{"compound": "SrHf7C8", "space_group": "Fmmm", "system": "small pair separation", "method": "DFT-r2SCAN", "d_min(Sr–Sr) [angstrom]": 3.197}